Simulation summary

NbS3Cl (#10), non-spin-polarized by r2SCAN+rVV10 → volume per atom 22.8 Å3/atom